DFT results

hexagonal CaMo6Te6 (space group P-6, hexagonal); r²SCAN+rVV10; permittivity at 633 nm (ε1): 16; permittivity at 633 nm (ε2): 13
orthorhombic AuInPd3 (space group Cmcm, orthorhombic); r2SCAN meta-GGA; permittivity at 633 nm (ε1): -6.9; permittivity at 633 nm (ε2): 17
Zr4RhPd (space group P4/mmm); r2SCAN meta-GGA; permittivity at 633 nm (ε1): -3.1; permittivity at 633 nm (ε2): 31
monoclinic Rh2Zr (space group C2/m, monoclinic); r2SCAN meta-GGA; permittivity at 633 nm (ε1): 5.8; permittivity at 633 nm (ε2): 24
tetragonal GaLa2MgN (space group P4/mmm, tetragonal); r2SCAN meta-GGA; permittivity at 633 nm (ε1): -1.1; permittivity at 633 nm (ε2): 19
tetragonal FeNi6Ti (space group P4/mmm, tetragonal); r2SCAN meta-GGA; permittivity at 633 nm (ε1): -5.1; permittivity at 633 nm (ε2): 46
orthorhombic Mo2V3W3 (space group Immm, orthorhombic); r2SCAN meta-GGA; permittivity at 633 nm (ε1): -2.1; permittivity at 633 nm (ε2): 27
AmP (space group Fm-3m); r2SCAN meta-GGA; permittivity at 633 nm (ε1): 2.7; permittivity at 633 nm (ε2): 9.0
tetragonal Rh5Ru4 (space group I4/mmm, tetragonal); r2SCAN meta-GGA; permittivity at 633 nm (ε1): -36; permittivity at 633 nm (ε2): 42
orthorhombic Eu2NaSe3 (space group Immm, orthorhombic); r²SCAN+rVV10; permittivity at 633 nm (ε1): 6.2; permittivity at 633 nm (ε2): 1.6
cubic AlPd6Y12 (space group Im-3, cubic); r2SCAN meta-GGA; permittivity at 633 nm (ε1): -3.5; permittivity at 633 nm (ε2): 18
tetragonal Pd3Pt4Ta (space group I4/mmm, tetragonal); r2SCAN meta-GGA; permittivity at 633 nm (ε1): -7.9; permittivity at 633 nm (ε2): 24